LiNbO$_{2}$ (lithium niobite) in R3m by DFT (r2SCAN) → computed band gap E$_{g}$ 1.88 eV
C$_{26}$H$_{20}$Eu$_{2}$N$_{4}$O$_{18}$ in P-1 by r2SCAN+rVV10 → magnetic moment on the europium atom 6.00 Bohr magnetons
Sc-Ni-Ag compound Sc$_{6}$NiAg$_{2}$ in Amm2 by DFT (r2SCAN) → Sc 3d contribution to N(E$_{F}$) in states per eV per Sc atom 1.13, Ni 3d contribution to N(E$_{F}$) in states per eV per Ni atom 0.26, Ag 4d contribution to N(E$_{F}$) in states per eV per Ag atom 0.055
copper scandium indium oxide Cu$_{2}$ScInO$_{4}$ in P-3m1, Mg$_\text{Sc}$, in the growth that favours it most by r2SCAN with HSE06 band edges (remark: further charges may be stable) → charge-state 0 formation energy (E$_{F}$ at the VB maximum) 0.97 eV, charge-state -1 formation energy (E$_{F}$ at the VB maximum) 1.31 eV
MnSTe in P-6m2 by hybrid DFT (HSE06) (remark: not the ground state) → highest spin moment of any atom 4.044 Bohr magnetons
C$_{34}$H$_{26}$ in P-1 by r2SCAN+rVV10 → effective mass of electrons at an angle of 15° to the crystallographic b axis 1.5 m_e, electron mass 20° off the ab-plane normal 5.0 m_e, electron mass 24° off the a-axis 33 m_e
Ag$_{4}$P$_{2}$S$_{7}$ in C2/c, Ag$_\text{i}$ by DD-RSH-CAM → (+1/−1) transition level above the valence band 2.19 eV, (+1/−1) transition level below the conduction band 1.21 eV
Nb-V-Sn compound Nb$_{14}$VSn in P4/mmm by DFT (r2SCAN) → computed fundamental gap including spin–orbit effects 0.00 eV
Li$_{2}$B$_{4}$O$_{7}$ (lithium tetraborate) in I4$_{1}$cd by DFT (r2SCAN) → mean Li Bader volume 3.4 Å^3, mean B Bader volume 1.4 Å^3, mean O Bader volume 14.9 Å^3
LaSF in P4/nmm, at 600 K by DFT (r2SCAN) → lattice thermal conductivity along the a axis within a single 100 nm grain 2.0 W/m-K, intragrain lattice thermal conductivity along b for a grain size of 100 nm 2.0 W/m-K, phonon thermal conductivity in the c direction inside one 100 nm grain 1.9 W/m-K
Mg-La-Pd compound Mg$_{2}$La$_{2}$Pd in I4/mmm by DFT (LDA) → mean atomic volume 25.4 Å³ per atom
Mg2TcN3 in P-1 by DFT (r2SCAN) → hole effective mass at 16° from the normal to the bc plane 1.3 m_e, effective mass of holes at 8° to the c-axis 2.2 m_e, hole effective mass m$_{h}$* at 8° from the b* axis 6.8 m_e
scandium cobalt boride ScCo$_{2}$B$_{2}$ in I4/mmm by DFT (r2SCAN) → computed band gap E$_{g}$ 0.00 eV
BaH$_{2}$(011) on top of Ba$_{3}$As$_{2}$O$_{8}$(01-15) by r2SCAN+rVV10 → interfacial work of separation 0.86 J/m², minimum interfacial distance 2.52 Å, interfacial dipole shift 0.03 eV
strontium scandium oxide Sr$_{3}$Sc$_{4}$O$_{9}$ in R3 by DFT (r2SCAN) → electron effective mass for density of states calculations 1.8 m_e, 300 K effective density of conduction-band states N$_{C}$ 6.1e+19 cm^-3, energy offset of the second conduction band from the first 0.54 eV, hole effective mass m$_{h}$* 6.0 m_e, density-of-states mass m$_{d}$* for holes 6.5 m_e, N$_{v}$ at room temperature 4.2e+20 cm^-3
barium copper indium selenide BaCu$_{2}$InSe$_{4}$ in I-42m by r2SCAN+rVV10 → stiffness matrix element C$_{11}$ 95.1 GPa, stiffness matrix element C$_{12}$ 61.5 GPa, stiffness matrix element C$_{13}$ 34.8 GPa, stiffness matrix element C$_{33}$ 57.1 GPa, stiffness matrix element C$_{44}$ 17.0 GPa, stiffness matrix element C$_{66}$ 24.4 GPa